Computed values

β-VO(PO4); DFT (r2SCAN); unit cell volume (Z = 4): 333.5 Å³
InGa2N2As (P3m1, #156); PET-MAD-S 1.6 (machine-learned potential); unit cell volume (6 atoms): 97.47 Å³
KAgZrS3 (Cmcm, #63); DFT (r2SCAN); unit cell volume: 554.6 Å³; number of atoms in the cell: 24; volume per atom: 23.11 Å³
Ca2Ru4B2Sn3Si (I4mm, #107); PET-OMat-S (machine-learned potential); unit cell volume: 428.8 Å³; number of formula units Z: 2